Simulation summary

At the r2SCAN+rVV10 level, NaYIn$_{2}$Br$_{6}$ (space group R3) shows an average Bader charge of Na of 0.87 e, an average Bader charge of Y of 2.09 e, an average Bader charge of In of 0.76 e and an average Bader charge of Br of -0.75 e.
According to r2SCAN, the 119Sn Mössbauer spectrum of IrSn2 (space group Cmce) has a mean isomer shift δ with respect to CaSnO$_{3}$ or SnO$_{2}$ of 1.74 mm/s.
At the r2SCAN level, SrO$_{2}$ (strontium dioxide) (space group C2/c) shows a K/G of 2.31, a speed of longitudinal sound waves of 5.16 km/s, a v$_{t}$ of 2.70 km/s, a mean acoustic wave velocity of 3.03 km/s, a Debye temperature θ$_{D}$ of 368 K and a theoretical minimum κ$_{L}$ of 0.98 W/mK.
According to r2SCAN, NbV$_{5}$Fe$_{6}$ (space group Cmmm) has an electronic DOS at the Fermi energy of 0.80 per eV per atom.
According to r2SCAN+rVV10, HgNpCl$_{3}$ (space group P$\bar{1}$) has a mercury 5d occupation number per atom of 10, a centroid of the occupied Hg 5d PDOS (E$_{VBM}$ = 0) of -5.70 eV, a neptunium 6d occupation number per atom of 1.7, a neptunium 5f occupation number per atom of 4.2, a centroid of the occupied Np 5f PDOS (E$_{VBM}$ = 0) of -0.20 eV and a chlorine 3p occupation number per atom of 5.3.
According to r2SCAN, Mn14FeCo (space group P4/mmm) has an EFG V$_{zz}$ (Fe) of -9.30 ×10²¹ V/m², an iron electric field gradient (EFG) asymmetry parameter of 0.00, an EFG V$_{zz}$ (Co) of -0.72 ×10²¹ V/m², a cobalt electric field gradient (EFG) asymmetry parameter of 0.00, a magnitude of the Co quadrupole coupling constant of 7.28 MHz and a frequency of the uppermost Co NQR line of 1.56 MHz.
At the r2SCAN level, CrPt$_{3}$Cu$_{2}$ (space group Cmmm) shows a Fermi-level density of states g(E$_{F}$) in the presence of SOC of 0.66 per eV per atom and an E$_{coh}$ with spin-orbit coupling of 4.72 eV per atom.
At the PBEsol level, MgCdZnSeS$_{2}$ (space group C2) shows a mean atomic volume of 23 A^3/atom.
According to r2SCAN, Sc6C2Sb3 (space group I4/mmm) has a Re(ε) at 633 nm of 11 and an imaginary permittivity ε″ at 633 nm of 11.
According to r2SCAN+U, SrUTaO$_{6}$ (space group P$\bar{3}$1c) has a site-projected magnetic moment of U of 0.90 μB.
According to r2SCAN, NaAgF$_{4}$ (space group I4/mcm) has a formation energy of -1.9 eV per atom.
According to r2SCAN, L12 Fe$_{3}$Ge has a magnetization M of 1.9 μ_B/atom. In experiments on it, the saturation moment per atom is 1.65 μB (cubic).